* trigonal LaRuIn (P31m, #157), neutral lanthanum antisite on the ruthenium site (LaRu) (next to 3 In and 6 La), 27-atom supercell, elemental reference states: r²SCAN+SOC defect formation enthalpy ΔH_f 0.97 eV
* tetragonal SrPtGe (I4_1md, #109): r2SCAN elastic constant C11 130 GPa, elastic constant C12 38.2 GPa, elastic constant C13 65.3 GPa, elastic constant C33 158 GPa, elastic constant C44 30.7 GPa, elastic constant C66 27.8 GPa
* CsPaF6 (R-3): r²SCAN shifted to the HSE06 gap + spin-orbit coupling refractive index extrapolated to infinite wavelength 1.51, ion-clamped dielectric constant 2.27, n(589 nm) 1.52, optical birefringence (λ → ∞) 0.021, birefringence at 589 nm 0.021, Abbe coefficient 74
* Hg2Zn4SeTe5 (P3m1): r2SCAN (remark: doubtful: the gap is so narrow that the bands may be inverted) electron effective mass 0.06 m₀
* trigonal Rb3Cu2PdCl9 (P-3m1, #164): r²SCAN+U site-resolved magnetic moment (Cu) 0.16 μB, site-resolved magnetic moment (Pd) -0.33 μB
* monoclinic Sb2Te5 (C2/m, #12): r²SCAN+rVV10 elastic constant C44 19.8 GPa, elastic constant C55 4.1 GPa, elastic constant C66 5.5 GPa, elastic constant C15 0.8 GPa, elastic constant C25 -7.4 GPa, elastic constant C35 -5.8 GPa
* Ho3Os (Pnma): r2SCAN unscreened free-electron (Drude) plasma energy 2.10 eV, lowest plasmon excitation energy 13.42 eV, solar absorptance of an opaque sample 44 %, visible transmittance T_vis at a film thickness of 10 nm 23 %, spectral width of the hyperbolic regime 0.00 eV, mean ε2 over 800–2500 nm (interband only, no Drude term) 37
* trigonal Bi2Mg4O9 (P-3c1, #165): r2SCAN band center of the strongest IR absorption 447 cm-1, infrared intensity I_IR of the strongest IR-active phonon 1872 km/mol, infrared intensity sum 9389 km/mol, largest ω_LO among the polar modes 651 cm-1
* tetragonal LiLaBi2 (P4/nmm, #129): r²SCANh volume per atom 28.6 Å3/atom
* wurtzite SiGe (P63mc), at 1 GPa: Tersoff (force field) min. optical phonon freq. at Γ (imag. as negative) 126.2 cm-1
* tetragonal Sr2MgCu3Ge4 (P-4m2, #115): r2SCAN Im ε_inter at ħω = 3 eV 10, Im ε_inter at ħω = 5 eV 7.3
* rock salt BaS: r²SCAN+rVV10 ε_s 12.6 [expt.: static permittivity 11.3]
* NiPdSi2 (P21/m): r2SCAN E_f -0.46 eV/atom
* tetragonal LaGa2Sn (P4/mmm, #123): r2SCAN calculated energy band gap 0.00 eV
* triclinic NaBr7 (P-1, #2): r²SCAN + spin-orbit coupling valence-band spin splitting 0.00 meV, linear spin-splitting coefficient for holes 0.00 eV Å, SOC-induced conduction-band spin splitting 0.00 meV, SOC-induced spin-splitting parameter α (conduction band) 0.00 eV Å
* Ba2In2O5 (Ima2), electrons: r²SCAN + spin-orbit coupling maximum S²σ/τ at 300 K 2.2 ×10¹⁰ W/(m K² s), maximum S²σ/τ at 600 K 6.0 ×10¹⁰ W/(m K² s), maximum S²σ/τ at 900 K 11 ×10¹⁰ W/(m K² s)